[r2SCAN meta-GGA] tetragonal Pd₃Ga₂ [I4/mmm]: K0 = 161 GPa
[vdW-DF2] CoPb2 [Fddd]: magnetic moment = 0.02 μB per atom
[r2SCAN+SOC] CuAuSe4 [P21/m], electrons (remark: The undoped crystal's own electrons and holes change the coefficient by 10 μV/K or more up to 10¹⁸ per cm³ at 300 K, up to 10¹⁹ at 600 K and up to 10²⁰ at 900 K, and the second set's often at heavier doping and lower temperature too. Those values hang on the gap, and on giving electrons and holes the same relaxation time. r2SCAN usually makes a gap too narrow. HSE06 gives these bands a gap of 0.52 eV): largest ratio of power factor to scattering time at 900 K = 25 ×10¹⁰ W/(m K² s)
[r2SCAN+U] trigonal BaFeTeO₆ [P312]: E_f = -1.82 eV atom⁻¹
[r2SCAN meta-GGA] hexagonal Na₂NbH₆ [P6̄2m]: K0 = 49 GPa
[r2SCAN meta-GGA] rhombohedral Fe₆Co [R3̄]: magnetization = 2.54 T, spin polarization P at the Fermi energy = -61 %
[HSE06 hybrid DFT] I-42d AgGaTe2(110) on I-42d CdSnAs2(110) (remark: not checked against measurements): valence-band offset (AgGaTe₂ minus CdSnAs₂) = 0.01 eV, conduction-band offset (AgGaTe₂ minus CdSnAs₂) = 0.89 eV
[r2SCAN meta-GGA] tetragonal Ba₂Pt₄CuSn₃ [P4̄m2]: crystallographic density Dx = 10.5 g/cc
[r2SCAN meta-GGA] trigonal Pd₃Au₂Bi [P3̄m1], (112̄0) surface: specific surface energy = 0.91 J/m²
[r2SCAN meta-GGA] Ca2Sn3O8 [C2/m]: maximum polar LO phonon wavenumber = 661 cm^-1
[DFT (PBEsol)] orthorhombic molybdenum diphosphide [Cmc2₁], (100) biaxial strain, ε = +1%: lowest q = 0 optical phonon frequency ν_opt (minus sign if imaginary) = 212.9 cm^-1
[r2SCAN meta-GGA] tetragonal Ca₂CoPt₄Ge₃ [P4̄m2]: Ca 3d partial density of states at the Fermi level per eV per Ca atom = 0.27, Co 3d partial density of states at the Fermi level per eV per Co atom = 0.73, Pt 5d partial density of states at the Fermi level per eV per Pt atom = 0.50, Ge 4s partial density of states at the Fermi level per eV per Ge atom = 0.032, Ge 4p partial density of states at the Fermi level per eV per Ge atom = 0.49
[r2SCAN+rVV10] Sr2Sn2AsP [P4mm]: dip position in the reflection spectrum = 410 nm, reflectivity at the dip = 29 %
[r2SCAN meta-GGA] hexagonal Pb₇Cl₂F₁₂ [P6̄]: energy above the convex hull = 0.0 meV per atom, cohesive energy = 3.98 eV atom⁻¹, crystallographic density Dx = 8.03 g/cc, formation enthalpy with spin-orbit coupling = -2.293 eV atom⁻¹ [experiment: density 8.19 g/cm³ (single crystal, measured density)]
[PET-OMat-S (machine-learned potential)] trigonal Hg₂CdTe₃ [P3̄m1]: E_f = -0.09 eV atom⁻¹
[r2SCAN with HSE06 band edges] tetragonal cadmium diphosphide, point defect v_P, 8b site (0.02, 0.02, 0.63) (remark: further charges may be stable): zero-phonon line (ZPL) for hole capture at q = -1 = 1.10 eV, relaxation energy for hole capture in charge state -1 = 0.24 eV, mean energy of the phonons coupled to hole capture by a centre of charge -1 = 21 meV, classical barrier for nonradiative hole capture in charge state -1 = 0.77 eV, peak emission energy Eem for hole capture at charge -1 (if radiative) = 0.86 eV, full width at half maximum of the emission band at room temperature for hole capture at charge -1 = 0.27 eV
[r2SCAN meta-GGA] AuVS2 [P63/mmc]: 5d-projected electron count per Au site in the occupied bands = 9.6, occupied Au 5d band center relative to the valence band maximum = -3.98 eV, 3d-projected electron count per V site in the occupied bands = 3.9, occupied V 3d band center relative to the valence band maximum = -2.36 eV, 3p-projected electron count per S site in the occupied bands = 4.5, occupied S 3p band center relative to the valence band maximum = -4.39 eV
[r2SCAN meta-GGA] Ca2Rh5Ga2Ge [P4/mbm]: mean net atomic charge of Ca from Bader analysis = 1.34 e, mean net atomic charge of Rh from Bader analysis = -0.71 e, mean net atomic charge of Ga from Bader analysis = 0.29 e, mean net atomic charge of Ge from Bader analysis = 0.29 e
[DFT (PBEsol)] Zr6MnSn2 [P-62m]: D(E) averaged from about 0.4 eV below to about 0.4 eV above EF = 1.019 states/eV per atom
[r2SCAN with HSE06 band edges] AgAlGe2O6 [C2/c], interstitial H: no. of unpaired e⁻ (charge +1) = 0.00, no. of unpaired e⁻ (charge 0) = 1, no. of unpaired e⁻ (charge -1) = 0.00
[HSE06 hybrid DFT] tetragonal Sr₃AlO₄F [I4/mcm]: theoretical band gap = 5.92 eV
[r2SCAN+U+rVV10] monoclinic Rb₃VBr₆ [P2₁/c]: average Bader volume of Rb = 29.0 Å³, average Bader volume of V = 10.3 Å³, average Bader volume of Br = 41.3 Å³
[HSE06 hybrid DFT] orthorhombic BaAl₄O₇ [Pnma], point defect v_O, crystallographic site 8d, x/a = 0.11, y/b = 0.61, z/c = 0.65 (remark: further charges may be stable): (+2/0) charge transition level above the VBM = 3.93 eV, (+2/0) charge transition level below the CBM = 2.10 eV
[r2SCAN+rVV10] orthorhombic Ba₂Ge₂Se₅ [Pnma]: elastic constant C11 = 57.0 GPa, elastic constant C12 = 16.1 GPa, elastic constant C13 = 15.7 GPa, elastic constant C22 = 50.1 GPa, elastic constant C23 = 26.2 GPa, elastic constant C33 = 41.9 GPa